Crystal	Space group	Method	Energy by which the best altermagnetic configuration is favored over the best non-altermagnetic one [meV per magnetic atom]
lanthanum titanium oxide LaTi2O5	Pmmn, orthorhombic	r2SCAN+U	-35